K2Tl3NpS6 (C2/m)
functional: r2SCAN+rVV10
m_h at 3° to the (001) plane normal: 0.89 m₀
effective mass of holes in the b direction: 1.9 m₀
m_h* (3° from a): 4.3 m₀

B-type Lu2O3
functional: r2SCAN
Froehlich coupling parameter of the electron polaron: 2.86
electron-polaron binding energy E_b: 183 meV
polaronic electron mass: 1.8 m₀
Fröhlich electron-phonon coupling parameter for holes: 5.56
averaged LO-phonon energy E_LO: 62 meV

non-crystalline Hf2Si2N2O5, Y(Hf) defect
functional: HSE06
remark: this method failed its lab check in oxides; a learned potential made the glass
standard deviation of the thermodynamic transition level ε(0/-1) with respect to the VBM, over sites: 0.23 eV

TiNbIn (I4mm)
functional: HSE03
DOS near E_F (about ±0.2 eV): 0.954 states/eV per atom
average electron speed at the Fermi level: 2.886 10⁵ m/s

Tl2HAsO4 (#1)
functional: r2SCAN
energy above hull (E_hull): 16 meV atom⁻¹
cohesion energy: 3.76 eV per atom
density: 6.43 g/cm^3
SOC-corrected formation energy: -1.125 eV per atom

hafnium titanium nitride Hf4TiN4 (#87), (001) face, film thickness 4.5 Å
functional: TM
electron work function: 2.89 eV

intermetallic MnAu5 (#189), pressure: 6 GPa
functional: TM
net spin moment: 0.71 μB/atom

uranium rhenium boride UReB4 (#65)
functional: r2SCAN
N(E_F) with SOC: 0.45 per eV per atom

Na2Cd3(P2O7)2 (#2), electrons
functional: r2SCAN + spin-orbit coupling
highest power factor normalised by the relaxation time at 300 K: 2.9 ×10¹⁰ W/(m K² s)
highest power factor normalised by the relaxation time at 600 K: 7.9 ×10¹⁰ W/(m K² s)
highest power factor normalised by the relaxation time at 900 K: 14 ×10¹⁰ W/(m K² s)

magnesium indium aluminum fluoride MgInAlF6 (#149), evaluated at temperature T = 300 K
functional: r2SCAN
a-axis lattice thermal conductivity: 1.9 W/mK
lattice thermal conductivity along the b axis: 1.9 W/mK
κ_L along c: 0.44 W/mK

intermetallic LaPdPtZn (#160)
functional: r2SCAN
shortest Pt–Zn bond length: 2.60 Å
shortest Pd–Zn bond length: 2.62 Å
shortest La–Pd bond length: 3.08 Å

AgSc2AsSe2 (#119), uniaxial strain ∥ [100]: +2%
functional: optB88-vdW
atomic volume: 28.2 Å³/atom